First-principles data

AsP3 (P-1) by r2SCAN+D3(BJ) -> volume of the unit cell 163.9 Å³, number of formula units Z 2, volume per atom 20.49 Å³
NiAs-type nickel monosulfide by PBEsol -> volume of the unit cell (Z = 2) 50.97 Å³
Na2ReF6 (P4_2/mnm) by r2SCAN -> unit-cell volume 253.3 Å³, number of formula units Z 2
ZnAlPO (Pca21) by r2SCAN -> conventional cell volume 248.3 Å³, number of formula units Z 4
ilmenite-type ZnSnO3 (R-3) by PET-OMat-S+D3(BJ) (machine-learned potential) -> volume of the unit cell (hexagonal axes, 30 atoms) 350.1 Å³
MgCd2MnTe4 (Pmn2_1) by r2SCAN+rVV10 -> volume of the unit cell (Z = 2) 535.2 Å³
LaSb5O9 (Cm) by r2SCAN+rVV10 -> unit cell volume (Z = 2) 484.5 Å³, volume per atom 16.15 Å³
CaMn2Ge2 (Fmmm) by SevenNet-l3i5 (machine-learned potential) -> volume of the conventional unit cell (20 atoms) 352.7 Å³, volume per atom 17.64 Å³
Hf4CuAl (P4/mmm) by r2SCAN -> volume of the conventional unit cell (Z = 1) 115.6 Å³
LaY4GaSe4 (Cm) by PET-OMAD-S (machine-learned potential) -> cell volume V 488.0 Å³, number of formula units Z 2, volume per atom 24.40 Å³
TaMo (R-3m) by PBE -> cell volume V (hexagonal axes) 104.1 Å³, number of atoms in the cell 6, volume per atom 17.35 Å³
MgHf2Ta2C2 (R-3m) by r2SCAN -> cell volume (hexagonal axes, 42 atoms) 668.6 Å³, volume per atom 15.92 Å³
Co12PdRu3 (P-6m2) by PBEsol -> cell volume 180.7 Å³, number of formula units Z 1
Ta3Ni2Si (Fd-3m) by MACE-MPA-0 (machine-learned potential) -> cell volume V (96 atoms) 1397 Å³
Nb4CrCN4 (R3m) by r2SCAN+rVV10 -> unit-cell volume (hexagonal axes, Z = 3) 314.5 Å³
Ca4Zn3In (I4/mmm) by PBEsol -> cell volume (16 atoms) 393.7 Å³, volume per atom 24.60 Å³
In4GeP2S (I-42m) by HSE06 -> volume of the unit cell 427.9 Å³, number of atoms in the cell 16
boron nitride (BN) (P-6m2) by r2SCAN+rVV10 -> unit cell volume (Z = 2) 34.96 Å³
TaAlB (Cmcm) by CHGNet 0.3.0 (machine-learned potential) -> unit-cell volume 153.0 Å³, number of formula units Z 4
InGa3Se4Te2 (Cm) by LDA -> volume of the conventional unit cell 541.3 Å³, number of atoms in the cell 20
Cd2MgS3 (P3m1) by PBEsol -> cell volume 144.3 Å³, number of formula units Z 1
Sc2InN3 (Immm) by r2SCAN -> unit-cell volume (Z = 2) 141.6 Å³
CoIrAg (I4mm) by PBEsol -> cell volume V (Z = 2) 82.64 Å³
IrLi3N (Pm-3m) by SevenNet-0 (machine-learned potential) -> unit-cell volume (Z = 1) 57.75 Å³, volume per atom 11.55 Å³